DFT results

When C15 NbCr2 (Fd-3m) (at 1.5 GPa) is calculated with rVV10, the density of states within about 0.2 eV of the Fermi level is 1.188 states/eV per atom.
We ran the Bethe-Salpeter equation (on r2SCAN's bands) on CsBaSb (Pnma) and found that its binding energy of the lowest singlet exciton by the Bethe-Salpeter equation is 0.150 eV and its separation of the lowest singlet from the first that isn't dark is 0.000 meV.
When a nearest-neighbor B_{Al}–H_{i} pair in wurtzite AlN (P63mc, #186) is calculated with hybrid DFT (HSE06), the transition level above valence band (+1/-1) is 3.94 eV and the transition level below conduction band (+1/-1) is 1.66 eV.
We ran DFT (r2SCAN) on AsO8VY2 (I-4m2, #119) (at 300 kelvin) and found that its frequency below which heat is carried (50%) is 75 cm-1 and its frequency below which heat is carried (90%) is 191 cm-1.
When Mg2CdTeSe2 (Cmc21) is calculated with hybrid DFT (HSE06), the computed least direct gap is 2.78 eV and the computed band gap with spin-orbit coupling is 2.59 eV.
We ran r2SCAN+rVV10 on CeLiSeTe (R3m, #160) and found that its volume is 27.8 Å³ per atom.
When NaFeAlH6 (P312) is calculated with DFT (r2SCAN), the mean electron effective mass is 1.10 electron masses.
We ran derived from HSE06, and from the study of self-trapping (r2SCAN+rVV10, with the carrier's self-interaction removed), with any spin-orbit correction on C5H9ON (P21/c, #14) and found that its computed band gap, with any spin-orbit shift, less the depth of the self-trapped hole's level is 4.50 eV.
When Pd8Se2S (C2/m) is calculated with DFT (r2SCAN), the absorption of a small sphere in water (400 to 700 nm) is 16 μm²/μm³ and the absorption of a small sphere in water (700 to 1350 nm) is 5.0 μm²/μm³.
When trigonal Ta2C(0001) on rhombohedral InSe(0001), lattice match 2 is calculated with r2SCAN+rVV10 (remark: this method failed a lab check: work of separation), the work of separation is 1.99 J/m².
When the Pt-Ag-Cu compound PtAgCu2 (Cmmm, #65) is calculated with hybrid DFT (HSE06), the lowest optical phonon at the zone centre (negative if imaginary) is 12.34 cm⁻¹.
We ran DFT (r2SCAN) on AsB2Mo5 (I4/mcm, #140) (remark: metallic, and in good metals electrons carry most of the heat) and found that its bulk over shear modulus is 2.50, its longitudinal sound speed is 6.66 km/s, its transverse sound speed is 3.40 km/s, its mean sound speed is 3.81 km/s, its Debye temperature is 485 K and its minimum lattice thermal conductivity is 1.4 W/(m K).